First-principles data

NiGeF$_{6}$ (R-3) was studied in MACE-MPA-0 (machine-learned potential), where its Hill-averaged shear modulus G$_{H}$ equals 39.04 GPa, its Hill-averaged Young's modulus equals 84.38 GPa, its Poisson's ratio ν$_{H}$ in the Hill approximation equals 0.081, its speed of sound (longitudinal, polycrystalline) equals 4.493 km/s, its isotropic aggregate V$_{S}$ equals 3.035 km/s and its Debye temperature from elastic constants equals 430.5 K.
Within PET-MAD-S 1.6 (machine-learned potential), Ag$_{2}$Ti (P4/nmm) is found to have a Hill-averaged shear modulus G$_{H}$ of 44.08 GPa, a Hill-averaged Young's modulus of 115.9 GPa, an elastic stiffness c11 of 166.6 GPa, an elastic stiffness c12 of 60.27 GPa, an elastic stiffness c13 of 86.97 GPa and an elastic stiffness c33 of 137.4 GPa.
Within PET-MAD-S 1.6 (machine-learned potential), Pb3SnTe3S (Cm) is found to have a Hill-averaged shear modulus G$_{H}$ of 11.16 GPa, a Hill-averaged Young's modulus of 29.31 GPa, a highest phonon frequency at q = 0 for the cell used in the calculation of 193.0 cm⁻¹, an E$_{mix}$ (ref. Pb$_{3}$SnS$_{4}$ and Pb$_{3}$SnTe$_{4}$, both R-3m) of 24.48 meV/atom, a Poisson's ratio ν$_{H}$ in the Hill approximation of 0.313 and a speed of sound (longitudinal, polycrystalline) of 2.371 km/s.
ordered Al$_{0.25}$Ga$_{0.75}$As$_{0.5}$Sb$_{0.5}$ (C2) was studied in MACE-MPA-0 (machine-learned potential), where its Hill-averaged shear modulus G$_{H}$ equals 28.54 GPa, its Hill-averaged Young's modulus equals 72.67 GPa, its highest phonon frequency at q = 0 for the cell used in the calculation equals 310.8 cm⁻¹, its E$_{mix}$ (ref. Al$_{2}$AsSb and Ga$_{2}$AsSb, both I-42d) equals -2.524 meV/atom, its Poisson's ratio ν$_{H}$ in the Hill approximation equals 0.273 and its empirically estimated Vickers hardness equals 4.309 GPa.
Rh$_{8}$Ru (I4/mmm) was studied in PET-OMAD-S (machine-learned potential), where its Hill-averaged shear modulus G$_{H}$ equals 183.6 GPa, its Hill-averaged Young's modulus equals 452.1 GPa, its elastic stiffness c11 equals 541.0 GPa, its elastic stiffness c12 equals 122.5 GPa, its elastic stiffness c13 equals 177.9 GPa and its elastic stiffness c33 equals 484.2 GPa.
Within GGA-PBEsol, Rb$_{4}$HICl$_{2}$ (Cmmm) is found to have a Hill-averaged shear modulus G$_{H}$ of 7.10 GPa, a Hill-averaged Young's modulus of 18.00 GPa, a highest phonon frequency at q = 0 for the cell used in the calculation of 496.6 cm⁻¹, a Poisson's ratio ν$_{H}$ in the Hill approximation of 0.269, a speed of sound (longitudinal, polycrystalline) of 2.677 km/s and an isotropic aggregate V$_{S}$ of 1.506 km/s.
Within MACE-MPA-0 (machine-learned potential), CuNaC$_{2}$ (P4/mmm) is found to have a Hill-averaged shear modulus G$_{H}$ of 22.20 GPa, a Hill-averaged Young's modulus of 56.55 GPa, an elastic stiffness c11 of 42.28 GPa, an elastic stiffness c12 of 7.39 GPa, an elastic stiffness c13 of 8.32 GPa and an elastic stiffness c33 of 398.5 GPa.
Ga$_{4}$Al$_{2}$SbPAs$_{4}$ (Cm) was studied in MACE-MPA-0 (machine-learned potential), where its Hill-averaged shear modulus G$_{H}$ equals 32.94 GPa, its Hill-averaged Young's modulus equals 84.89 GPa, its Poisson's ratio ν$_{H}$ in the Hill approximation equals 0.289, its empirically estimated Vickers hardness equals 4.973 GPa, its speed of sound (longitudinal, polycrystalline) equals 4.947 km/s and its isotropic aggregate V$_{S}$ equals 2.696 km/s.
Within SevenNet-l3i5 (machine-learned potential), Ac$_{2}$SeTeH$_{2}$ (P-3m1) is found to have a Hill-averaged shear modulus G$_{H}$ of 28.08 GPa, a Hill-averaged Young's modulus of 71.14 GPa, an elastic stiffness c11 of 84.82 GPa, an elastic stiffness c12 of 32.78 GPa, an elastic stiffness c13 of 29.61 GPa and an elastic stiffness c33 of 105.4 GPa.
ordered In$_{0.25}$Ga$_{0.25}$Al$_{0.5}$N (Amm2) was studied in PET-OMAD-S (machine-learned potential), where its Hill-averaged shear modulus G$_{H}$ equals 84.24 GPa, its Hill-averaged Young's modulus equals 217.3 GPa, its Poisson's ratio ν$_{H}$ in the Hill approximation equals 0.290, its empirically estimated Vickers hardness equals 12.72 GPa, its speed of sound (longitudinal, polycrystalline) equals 7.438 km/s and its isotropic aggregate V$_{S}$ equals 4.048 km/s.
ordered Mg$_{0.5}$Hg$_{0.5}$SnP$_{2}$ (I-4) was studied in MACE-MPA-0 (machine-learned potential), where its Hill-averaged shear modulus G$_{H}$ equals 19.82 GPa, its Hill-averaged Young's modulus equals 54.08 GPa, its elastic stiffness c11 equals 84.54 GPa, its elastic stiffness c12 equals 57.26 GPa, its elastic stiffness c13 equals 57.18 GPa and its elastic stiffness c33 equals 83.98 GPa.
Within EAM (force field), Cu$_{2}$Ag$_{5}$ (R-3m) is found to have a Hill-averaged shear modulus G$_{H}$ of 32.56 GPa, a Hill-averaged Young's modulus of 88.95 GPa, an elastic stiffness c11 of 167.1 GPa, an elastic stiffness c12 of 87.65 GPa, an elastic stiffness c13 of 78.01 GPa and an elastic stiffness c33 of 172.2 GPa.
Within EAM (force field), PtCo$_{3}$Fe$_{2}$ (P-3m1) is found to have a Hill-averaged shear modulus G$_{H}$ of 80.15 GPa, a Hill-averaged Young's modulus of 215.6 GPa, an elastic stiffness c11 of 383.5 GPa, an elastic stiffness c12 of 175.8 GPa, an elastic stiffness c13 of 142.6 GPa and an elastic stiffness c33 of 395.4 GPa.
Within MACE-MPA-0 (machine-learned potential), MgCa$_{3}$Se$_{4}$ (Imm2) is found to have a Hill-averaged shear modulus G$_{H}$ of 14.36 GPa, a Hill-averaged Young's modulus of 38.54 GPa, a highest phonon frequency at q = 0 for the cell used in the calculation of 228.7 cm⁻¹, a Poisson's ratio ν$_{H}$ in the Hill approximation of 0.342, a speed of sound (longitudinal, polycrystalline) of 4.373 km/s and an isotropic aggregate V$_{S}$ of 2.143 km/s.
Within GGA-PBEsol, SrKP (F-43m) is found to have a Hill-averaged shear modulus G$_{H}$ of 14.53 GPa, a Hill-averaged Young's modulus of 37.44 GPa, an elastic stiffness c11 of 57.48 GPa, an elastic stiffness c12 of 15.39 GPa and an elastic stiffness c44 of 11.30 GPa.
Within Stillinger-Weber (force field), Zn$_{6}$S$_{3}$Se$_{2}$Te (R3m) is found to have a Hill-averaged shear modulus G$_{H}$ of 34.67 GPa, a Hill-averaged Young's modulus of 92.37 GPa, an elastic stiffness c11 of 155.4 GPa, an elastic stiffness c12 of 77.06 GPa, an elastic stiffness c13 of 60.44 GPa and an elastic stiffness c33 of 127.6 GPa.